Computed values

- BiTeSe3 (P21/m), holes: HSE06 with spin–orbit coupling 600 K Seebeck coefficient when doped to 1e+18 carriers per cubic centimeter -1 uV/K, 600 K Seebeck coefficient when doped to 1e+19 carriers per cubic centimeter -1 uV/K, 600 K Seebeck coefficient when doped to 1e+20 carriers per cubic centimeter 0 uV/K, 600 K Seebeck coefficient when doped to 1e+21 carriers per cubic centimeter 1 uV/K
- CTe₂V₂ (R3̄m): r²SCAN+rVV10 ρλ figure of merit along the worst transport axis 359 ×10⁻¹⁶ Ω m²
- In₅PrRh (P4/mmm): r²SCAN elastic shear modulus 42.7 GPa, elastic modulus 108 GPa, Poisson's ratio 0.26, theoretical density 8.19 g cm⁻³, bulk modulus B 75.4 GPa, universal elastic anisotropy index 0.05
- AuGe2Se2 (C2/m): r²SCAN+rVV10 plasma energy 2.24 eV, root-mean-square Fermi velocity 4.41 ×10⁵ m/s, interconnect figure of merit ρλ 49.5 ×10⁻¹⁶ Ω m², smallest intraband plasma frequency 1.10 eV, highest plasma frequency ωp in any direction 3.02 eV, product of resistivity and electron mean free path along the most favourable axis 31.1 ×10⁻¹⁶ Ω m²
- Ca₂GeSi₃Zn₄ (P4̄m2): r²SCAN real relative permittivity (n² − k²) at 633 nm 14, imaginary part of the relative permittivity at 633 nm 17
- CoCr₄GaS₈ (F4̄3m): r²SCAN elastic constant C11 142 GPa, elastic constant C12 71.5 GPa, elastic constant C44 51.3 GPa
- C₂LaRu (Amm2): r²SCAN Ru quadrupolar coupling constant CQ (absolute value) 151 MHz, highest zero-field quadrupole resonance frequency of the Ru nuclei 40.7 MHz, Vzz(C) -2.77 ×10²¹ V/m², quadrupole asymmetry parameter for carbon 0.80
- AlLaZn₂(110) (Cmcm), top layer 2 Zn, then Al: r²SCAN surface relaxation Δz of the outer Zn atoms (relative to the slab center, outward positive) -0.20 angstrom